DFT results

PET-OMAD-S+D3(BJ) (machine-learned potential) run on Zn2GaPN4 (Pmn21) finished: volume of the conventional unit cell = 166.4 Å³, number of formula units Z = 2
DFT-PBEsol run on Au2PdIn (I4/mmm) finished: cell volume V = 136.7 Å³, number of formula units Z = 2
DFT (r2SCAN) run on Au₂AlGa₃ (Pn3̄m) finished: unit-cell volume = 221.6 Å³, number of formula units Z = 2
WC run on LaSc2In3 (P4/mmm) finished: unit cell volume (6 atoms) = 144.9 Å³
DFT (r2SCAN) run on In2NP (Pmc21) finished: conventional cell volume (Z = 2) = 161.3 Å³, volume per atom = 20.16 Å³
hybrid DFT (HSE06) run on Na₅H₄F (R3̄m) finished: unit cell volume (hexagonal axes) = 405.6 Å³, number of formula units Z = 3, volume per atom = 13.52 Å³
DFT (LDA) run on Al₂Cu (P4/mmm) finished: unit-cell volume (Z = 1) = 46.21 Å³
DFT-PBEsol run on TaWVRu (F-43m) finished: unit cell volume = 236.8 Å³, number of atoms in the cell = 16, volume per atom = 14.80 Å³
DFT (r2SCAN) run on In14Sn5S26 (Cm) finished: unit cell volume = 2061 Å³, number of atoms in the cell = 90
DFT (r2SCAN) run on La2PtAu (Amm2) finished: unit-cell volume = 211.8 Å³, number of atoms in the cell = 8, volume per atom = 26.47 Å³
DFT (r2SCAN) run on UCo₂Ge₂ (I4/mmm) finished: volume of the conventional unit cell (10 atoms) = 160.3 Å³
DFT (LDA) run on CaSn₃Se₂S₂ (P4/mmm) finished: cell volume (8 atoms) = 193.8 Å³
DFT (r2SCAN) run on U₂BN (R3̄m) finished: cell volume (hexagonal axes, 24 atoms) = 337.0 Å³
DFT (r2SCAN) run on Pd₂InAl (Fm3̄m) finished: unit cell volume = 254.2 Å³, number of atoms in the cell = 16
DFT (r2SCAN) run on La₂CuSi (Fm3̄m) finished: conventional cell volume (Z = 4) = 401.3 Å³
DFT (r2SCAN) run on CsRbAgP (P2₁/m) finished: volume of the conventional unit cell = 265.8 Å³, number of atoms in the cell = 8
DFT-PBEsol run on Cs2LiAlCl6 (Fm-3m) finished: volume of the unit cell (Z = 4) = 992.2 Å³
DFT (r2SCAN) run on CaNiRh2C (P4/mmm) finished: unit-cell volume (Z = 1) = 66.85 Å³
r2SCAN+U+rVV10 run on Cs4MnBr6 (R-3c) finished: volume of the unit cell (hexagonal axes) = 2602 Å³, number of atoms in the cell = 66
DFT (r2SCAN) run on Li₂Ba₂Pb₇(P₄O₁₃)₂(P₂O₇)₂ (P1̄) finished: unit cell volume (63 atoms) = 873.8 Å³, volume per atom = 13.87 Å³
DFT-PBEsol run on V₁₁Ir (Immm) finished: cell volume (24 atoms) = 310.7 Å³
DFT-PBEsol run on CaSnTeO₆ (P312) finished: unit cell volume (Z = 1) = 121.0 Å³
r2SCAN+rVV10 run on CaNiRuGe₂ (I4̄m2) finished: unit cell volume (10 atoms) = 169.3 Å³
PBE+D3(BJ) run on W₂SSe₃ (P3m1) finished: unit cell volume = 115.1 Å³, number of formula units Z = 1